- Rb2Pt(CO3)2 (C2/m, #12): r2SCAN meta-GGA electron effective mass 0.91 mₑ
- SeBr3 (Cm, #8), constrained to the TeBr3 lattice: PBEsol+D3 (remark: doubtful) electron effective mass 2.12 mₑ
- C9H6S2 (P-1, #2): r2SCAN+rVV10 electron effective mass 3.60 mₑ
- Cs3CuHg2F9 (cesium copper mercury fluoride) (C2/m, #12): r2SCAN meta-GGA electron effective mass 1.60 mₑ
- Bi3FeO6 (bismuth iron oxide) (Cmc21, #36): r2SCAN+U electron effective mass 1.80 mₑ
- Hg3HfSe2Br6 (P21/c, #14): DFT (PBEsol) electron effective mass 0.40 mₑ
- Ba2ThPuS6 (P21/c): r2SCAN+rVV10 electron effective mass 9.60 mₑ
- Na2SnF6 (P-31m): LDA+U electron effective mass 0.66 mₑ
- CdSiP2 (I-42d, #122), under biaxial strain of -0.75% in the (001) plane: r2SCAN meta-GGA electron effective mass 0.34 mₑ
- Cu2CdGeTe3S (Cm, #8): r2SCAN, without spin-orbit coupling, over all directions electron effective mass 0.15 mₑ
- scheelite LiHoF4: r2SCAN meta-GGA electron effective mass 0.60 mₑ
- Fr3Ca2Cl7 (francium calcium chloride) (I4/mmm, #139): r2SCAN+rVV10 electron effective mass 0.43 mₑ
- Zn4S2SeTe (Pm, #6): DFT-LDA electron effective mass 0.12 mₑ
- InGa3Se4Te4 (P1): HSEsol electron effective mass 0.25 mₑ
- Cs3Rb(TeO3)2 (P-3m1, #164): r2SCAN+rVV10 electron effective mass 1.50 mₑ
- C16H12F3NO2 (P-1, #2): r2SCAN+rVV10 electron effective mass 17.00 mₑ
- Ba2HfO4 (barium hafnium oxide) (I4/mmm, #139): r2SCAN meta-GGA electron effective mass 0.56 mₑ
- SnO2 (tin oxide) (Fd-3m, #227), under +3% shear between [110] and [001]: DFT (PBEsol) electron effective mass 0.32 mₑ [measured: unstrained SnO2 (P42/mnm): electron mass 0.3 m_e (density-of-states)]
- In3GaSe4 (indium gallium selenide) (R3m, #160): r2SCAN+D3(BJ) electron effective mass 0.12 mₑ
- Rb2PaF6 (rubidium protactinium fluoride) (P42/mnm, #136): r2SCAN meta-GGA electron effective mass 0.68 mₑ
- AlVAsO6 (P42nm, #102): r2SCAN+U electron effective mass 5.80 mₑ
- K3Cu3Sb2 (potassium copper antimonide) (R-3m, #166): DFT (PBEsol) (remark: doubtful) electron effective mass 0.38 mₑ
- Rb2RuO4 (Pnma): r2SCAN meta-GGA electron effective mass 36.00 mₑ
- SrMgS2O8 (R-3, #148): r2SCAN+D3(BJ) electron effective mass 0.49 mₑ
- GaAlBAs3 (P3m1): SOGGA11 (remark: doubtful: the gap is so narrow that the bands may be inverted) electron effective mass 0.12 mₑ
- CSe2 (P42/mnm, #136): LDA+SOC electron effective mass 1.23 mₑ
- chalcostibite CuSbS2, at 1.5 GPa: r2SCAN meta-GGA electron effective mass 0.75 mₑ
- antiferroelectric NaCN (Pmmn, #59): r2SCAN meta-GGA electron effective mass 2.00 mₑ
- SrHfF6 (strontium hafnium fluoride) (Fm-3m, #225): r2SCAN meta-GGA electron effective mass 0.67 mₑ
- (N2H5)(BF4) (C2/c): r2SCAN+rVV10 electron effective mass 1.00 mₑ
- YHPo (P-6m2, #187): r2SCAN meta-GGA electron effective mass 0.53 mₑ
- AsSCl (P21/c): r2SCAN+rVV10 electron effective mass 0.87 mₑ